* tetragonal GaZn2Ti3 (P4/mmm): r2SCAN DOS near EF (about ±0.2 eV) 0.898 states/eV per atom